crystal & space group & theory & result \\
\hline
monoclinic Al$_{2}$GaInN$_{4}$ & No. 8 & AM05 & unit cell volume (16 atoms) 190.0 Å³ \\
Ba$_{6}$Au$_{2}$P & #58 & r²SCAN & unit cell volume 882.4 Å³; number of atoms in the cell 18; volume per atom 49.02 Å³ \\
Zn$_{2}$SnO$_{3}$(CO$_{3}$) & #11 & r2SCAN+rVV10 & unit cell volume (20 atoms) 221.2 Å³; volume per atom 11.06 Å³ \\
Pu2C3-type Lu2C3 & I-43d & r²SCAN & unit cell volume (40 atoms) 506.0 Å³ \\
NaAgCaPbCl$_{6}$ & #146 & PBEsol & unit cell volume (hexagonal axes, 30 atoms) 793.0 Å³ \\
Cs$_{3}$Rb$_{2}$AgSb$_{2}$ & #166 & PBEsol & unit cell volume (hexagonal axes) 1007 Å³; number of formula units Z 3 \\
Mg$_{2}$NbN$_{3}$ & #12 & r²SCAN & unit cell volume (Z = 4) 249.8 Å³; volume per atom 10.41 Å³ \\
Ho$_{2}$Ni$_{2}$Al & #71 & r²SCAN & unit cell volume 181.9 Å³; number of atoms in the cell 10 \\